Computed values

Task: estimate the r²SCAN+U result for rhombohedral ScNiO2 (R-3m, rhombohedral).
Answer: ρ 4.40 g/cm^3

Task: estimate the r²SCAN+U result for Mn3Fe2F12 (P2/c).
Answer: ρ 3.96 g/cm^3 and signed distance to the hull of all other phases (positive above) 18 meV atom⁻¹

Task: estimate the DFT-r2SCAN result for joegoldsteinite (Cr2MnS4).
Answer: ρ 3.70 g/cm^3, signed distance to the hull of all other phases (positive above) -43 meV atom⁻¹ and cohesive energy of the solid 4.25 eV atom⁻¹

Q: What does r²SCAN+D4 give for monoclinic GaICl4 (C2/c, monoclinic)?
A: The ρ is 2.90 g/cm^3 and the signed distance to the hull of all other phases (positive above) is 24 meV atom⁻¹.

Task: estimate the DFT-r2SCAN result for Sc2W3Ir3 (P4/mmm).
Answer: ρ 15.46 g/cm^3, signed distance to the hull of all other phases (positive above) 174 meV atom⁻¹, cohesive energy of the solid 7.13 eV atom⁻¹ and density of states at the Fermi energy 0.31 per eV per atom

As measured, Ga2O3 (R-3c) has a density of 6.4762 g/cm³ (α (corundum type), 297 K, X-ray density). As measured, Ga2O3 (C2/m) has a cohesive energy of 4.94 eV per atom (heats of formation).
Task: estimate the r²SCAN+rVV10 result for alpha-Ga2O3 (R-3c, rhombohedral).
Answer: ρ 6.50 g/cm^3, signed distance to the hull of all other phases (positive above) 7 meV atom⁻¹ and cohesive energy of the solid 5.06 eV atom⁻¹

Q: What does r²SCAN+U give for monoclinic FeNa4O4 (C2/c, monoclinic)?
A: The ρ is 2.85 g/cm^3.

In experiments on CdIn2Te4 (I-4), the density is 5.8 g/cm³.
Task: estimate the DFT-r2SCAN result for defect chalcopyrite CdIn2Te4 (I-4).
Answer: ρ 5.56 g/cm^3, signed distance to the hull of all other phases (positive above) -18 meV atom⁻¹ and cohesive energy of the solid 2.65 eV atom⁻¹

As measured, BaC2 (I4/mmm) has a density of 3.895 g/cm³ (tetragonal, X-ray).
Q: What does DFT-r2SCAN give for tetragonal BaC2 (I4/mmm)?
A: The ρ is 3.86 g/cm^3 and the cohesive energy of the solid is 5.84 eV atom⁻¹.

Task: estimate the DFT-r2SCAN result for hexagonal PtCaB (P-6m2, hexagonal).
Answer: ρ 7.86 g/cm^3, signed distance to the hull of all other phases (positive above) 157 meV atom⁻¹, cohesive energy of the solid 5.28 eV atom⁻¹ and density of states at the Fermi energy 0.56 per eV per atom

Q: What does DFT-r2SCAN give for monoclinic Rb2TeO3 (C2/m, monoclinic)?
A: The ρ is 4.09 g/cm^3, the signed distance to the hull of all other phases (positive above) is 11 meV atom⁻¹ and the cohesive energy of the solid is 3.65 eV atom⁻¹.

Task: estimate the DFT-PBEsol result for LiSr2Pt2 (Immm).
Answer: ρ 8.36 g/cm^3 and density of states at the Fermi energy 0.35 per eV per atom